LiTlTe (P4/nmm) was studied in r2SCAN+rVV10, where its formation energy equals -0.73 eV per atom.

yttrium oxybromide (P4/nmm) was studied in DFT (r2SCAN), where its formation energy equals -3.23 eV per atom.

Within r2SCAN+U+rVV10, MgTiSeCl₃ (P3m1) (remark: the magnetic order is undecided) is found to have a largest atomic moment of 0.87 μB, a magnetisation of 0.09 T and a lead of parallel spins over the best other order of 0.0 meV per magnetic atom.

Within DFT (r2SCAN), Li3AlTeO6 (C2) is found to have a net magnetic moment of 0.00 μB per atom.

NaPd₃O₄ (Pm3̄n) was studied in PBEsol+DMFT at 600 K, where its magnetic ions' share of the states at the poorer edge of the gap by DMFT, taken as 0 if there is no gap or a wide band sets it equals 0.0 %.

Within PBEsol+DMFT at 600 K with a fixed double counting, paramagnetic, Mn₃As₂ (P4̄m2) (double counting: fixed, kelvin: 600) is found to have a paramagnet's gap by DMFT of 0.0 eV, a paramagnet's largest lasting local moment along one axis by DMFT of 3.6 μB and a largest instantaneous local moment along one axis by DMFT of 3.76 μB.

BePO₃F (R3) was studied in DFT (r2SCAN), where its formation energy equals -2.72 eV per atom.

As measured, Mg3(PO4)2 (P21/c) has a density of 2.76 g/cm³ (farringtonite). Within DFT (r2SCAN), farringtonite Mg3(PO4)2 (P21/c) is found to have a density of 2.76 g/cm³, an energy above competing phases of -52 meV/atom and a cohesive energy of 5.52 eV/atom.